First-principles data

Zr2As2Te [#166]
functional: r²SCAN+rVV10
conventional cell volume (hexagonal axes, Z = 12): 1402 Å³
volume per atom: 23.37 Å³